{"formula": "MgCeNi2P2", "sg": "P-3m1", "xc": "r²SCAN+rVV10", "energy of formation [eV per atom]": -0.97}
{"formula": "CdMg2Se3", "sg": "Immm", "xc": "optB86b-vdW", "energy of formation [eV per atom]": -1.02}
{"formula": "Au2ScBO4", "sg": "I-4", "xc": "SevenNet-0 (machine-learned potential)", "energy of formation [eV per atom]": -1.55}
{"formula": "MoTcBr7", "sg": "C2/m", "xc": "r²SCAN+rVV10", "energy of formation [eV per atom]": -0.60}
{"formula": "Sr2MgWO6", "sg": "C2/m", "xc": "r²SCAN", "energy of formation [eV per atom]": -3.02}
{"formula": "HoPtSi", "sg": "Pnma", "xc": "r²SCAN", "energy of formation [eV per atom]": -1.31}
{"formula": "Cs2SrCdI6", "sg": "P21/c", "xc": "r²SCAN+rVV10", "energy of formation [eV per atom]": -1.51}
{"formula": "Nb4Fe4Si7", "sg": "I4/mmm", "xc": "r²SCAN", "energy of formation [eV per atom]": -0.53}
{"formula": "ZnNbPt2", "sg": "P4/mmm", "xc": "LDA", "energy of formation [eV per atom]": -0.68}
{"formula": "CdZn5S5Se", "sg": "P3m1", "xc": "PET-OMAD-S (machine-learned potential)", "energy of formation [eV per atom]": -0.75}
{"formula": "CrMn2GeC", "sg": "Cmcm", "xc": "r²SCAN", "energy of formation [eV per atom]": -0.08}
{"formula": "Sc4Pt2Ga", "sg": "R-3m", "xc": "r²SCAN", "energy of formation [eV per atom]": -0.99}